## AuTaCl7 (C2, monoclinic)
r²SCAN+D4 results
mass density: 4.02 g cm⁻³
energy relative to competing phases: 22 meV/atom

## MgFeOCl3 (P2_1/m, monoclinic)
r²SCAN+U+rVV10 results
mass density: 2.86 g cm⁻³
energy relative to competing phases: 48 meV/atom